Sc4S (R-3m, No. 166) by r²SCAN -> mean Bader basin volume V_Bader of Sc 22.7 Å3, mean Bader basin volume V_Bader of S 23.3 Å3
NiBe (P213, No. 198), (201) face, no spin by r²SCAN -> γ_surf 2.5 J m-2
RbAuTe (Pmma, No. 51) by r²SCAN+rVV10 and r²SCAN -> mean longitudinal optical phonon energy 11 meV
Pd7B3 (P63mc) by r²SCAN -> ε_2^inter(0.5 eV) 115, ε_2^inter(0.75 eV) 75, ε_2^inter(1 eV) 48, ε_2^inter(1.25 eV) 25, ε_2^inter(1.5 eV) 19, ε_2^inter(2 eV) 15